First-principles data

r2SCAN predicts that As4Ga3In2N [R3m] has a min. optical phonon freq. at Γ (imag. as negative) of 36.91 cm^-1.
PBEsol gives InAlAs2 [P3m1] (-2% biaxial strain in the (11-20) plane) a min. optical phonon freq. at Γ (imag. as negative) of 45.69 cm^-1.
HSE06 predicts that La2PdIrGa4 [Amm2] has a min. optical phonon freq. at Γ (imag. as negative) of 70.73 cm^-1.
PET-MAD-S 1.6 (machine-learned potential) gives Ag2S3SeTl2 [C2] a min. optical phonon freq. at Γ (imag. as negative) of 21.95 cm^-1.